We ran r²SCAN on Sr2Zn2O2TeS in P3m1, #156 and found that its Te 5p PDOS per atom integrated over occupied states is 5.2, its mean energy of the filled tellurium 5p states measured from the valence band edge is -2.50 eV, its S 3p PDOS per atom integrated over occupied states is 5.3 and its mean energy of the filled sulfur 3p states measured from the valence band edge is -3.49 eV.